Calculated properties

DFT (r2SCAN) run on BeV on a SiO₂ substrate (remark: a learned potential made the glass) finished: effective metal work function = 3.90 eV, workfunction of the detached gate metal = 3.99 eV, work of separation with slabs frozen at the interface geometry = 1.90 J m-2
DFT (r2SCAN) run on Ga₂ZrMg [P4/mmm] finished: shear modulus = 66 GPa, Young's modulus of elasticity = 160 GPa
DFT (r2SCAN) run on RbHTeOF4 [C2/c] finished: C44 = 8.6 GPa, C55 = 4.0 GPa, C66 = 8.0 GPa, C15 = 1.4 GPa, C25 = -0.2 GPa, C35 = -0.7 GPa
DFT (r2SCAN) run on EuCeB₈ [Cmmm] finished: PDOS(EF) of cerium 5d orbitals per eV per atom of Ce = 0.19, PDOS(EF) of cerium 4f orbitals per eV per atom of Ce = 1.47, PDOS(EF) of europium 5d orbitals per eV per atom of Eu = 0.21, PDOS(EF) of europium 4f orbitals per eV per atom of Eu = 0.57, PDOS(EF) of boron 2p orbitals per eV per atom of B = 0.068
r2SCAN+rVV10 with HSE06 band edges run on P3121 Te(10-10) on Pnma ThSe2(101) finished: valence band offset ΔEv (positive if lower in ThSe₂) = 1.17 eV, conduction band offset ΔEc (positive if lower in ThSe₂) = 0.53 eV
r2SCAN and HSE06 run on AlZnGd₃S₇ [P6₃] finished: band center of the strongest IR absorption = 237 cm⁻¹, IIR of the strongest band = 1021 km/mol, total infrared absorption intensity = 5417 km/mol, wavenumber of the highest-lying longitudinal polar phonon = 485 cm⁻¹
DFT (r2SCAN) run on B11 AgTi(0 0 1) surface [P4/nmm], Ag-terminated, with Ti beneath finished: isotropic surface stress f (tensile positive) = 0.8 N/m
r2SCAN with HSE06 band edges run on tetragonal SnBe2GeAs4 [I-4], Sn-site Dy, in the growth that favours it most finished: ΔEf(q = 0) with the Fermi energy at the VBM = 2.74 eV, ΔEf(q = -1) with the Fermi energy at the VBM = 2.77 eV
DFT (r2SCAN) run on Co₄ThLaB₄ [F222] finished: bulk modulus K = 180 GPa
hybrid DFT (HSE06) run on C₂₁H₁₄O₂Se [P1] finished: calculated direct band gap = 3.13 eV, calculated energy gap including spin-orbit interaction = 3.10 eV
r2SCAN shifted to the HSE06 gap run on HfLi₂S₃ [C2/c] finished: RI at 589 nm (vibration direction 3° from a) = 2.66, refractive index nb at 589 nm = 2.78, refractive index approximately perpendicular to (001) at a wavelength of 589 nm = 2.85
r2SCAN+U run on FeAgBaF₇ [Cc] finished: distance to the convex hull = 24 meV atom⁻¹, crystal density = 5.01 g/cm3